Calculated properties

We ran r2SCAN+rVV10 on Ba6TeS4 (space group Cmcm) and found that its max. phonon frequency is 219 cm⁻¹, its phonon band center is 118 cm⁻¹, its first-moment Debye temperature is 227 K, its maximum phonon gap is 48 cm⁻¹, its vibrational zero-point energy is 22.0 meV atom⁻¹ and its heat capacity per unit mass at constant volume and 298 K is 0.246 kJ/(kg K).
When SrCrP2O7 (space group P2_1/c) is calculated with r2SCAN+U, the max. phonon frequency is 1201 cm⁻¹, the highest LO phonon frequency at Γ is 1201 cm⁻¹, the phonon band center is 478 cm⁻¹, the first-moment Debye temperature is 917 K, the maximum phonon gap is 169 cm⁻¹ and the vibrational zero-point energy is 88.9 meV atom⁻¹.
When Cs3LiF4 (space group C2/m) is calculated with r2SCAN, the max. phonon frequency is 558 cm⁻¹, the phonon band center is 169 cm⁻¹, the first-moment Debye temperature is 325 K, the maximum phonon gap is 98 cm⁻¹, the vibrational zero-point energy is 31.5 meV atom⁻¹ and the heat capacity per unit mass at constant volume and 298 K is 0.382 kJ/(kg K).
When BiCu2O4 (space group I41/a) is calculated with r2SCAN (remark: may be too low, without LO-TO splitting), the max. phonon frequency is 635 cm⁻¹.
We ran r2SCAN+rVV10 on YbI2 (space group P-3m1) and found that its max. phonon frequency is 136 cm⁻¹, its highest LO phonon frequency at Γ is 134 cm⁻¹, its phonon band center is 79 cm⁻¹, its first-moment Debye temperature is 152 K, its maximum phonon gap is 13 cm⁻¹ and its vibrational zero-point energy is 14.7 meV atom⁻¹.
We ran r2SCAN+rVV10 on C3H9AlO9 (space group R-3) and found that its max. phonon frequency is 3230 cm⁻¹, its highest LO phonon frequency at Γ is 3229 cm⁻¹, its phonon band center is 1024 cm⁻¹, its first-moment Debye temperature is 1964 K, its maximum phonon gap is 1263 cm⁻¹ and its vibrational zero-point energy is 190.4 meV atom⁻¹.
When CuPt-ordered Ga2AsP is calculated with r2SCAN, the max. phonon frequency is 378 cm⁻¹, the highest LO phonon frequency at Γ is 378 cm⁻¹, the phonon band center is 215 cm⁻¹, the first-moment Debye temperature is 413 K, the maximum phonon gap is 39 cm⁻¹ and the vibrational zero-point energy is 40.0 meV atom⁻¹.
We ran r2SCAN+rVV10 on Ba2YGaTe5 (space group Cmc2_1) and found that its max. phonon frequency is 234 cm⁻¹, its phonon band center is 101 cm⁻¹, its first-moment Debye temperature is 194 K, its maximum phonon gap is 15 cm⁻¹, its vibrational zero-point energy is 18.8 meV atom⁻¹ and its heat capacity per unit mass at constant volume and 298 K is 0.205 kJ/(kg K).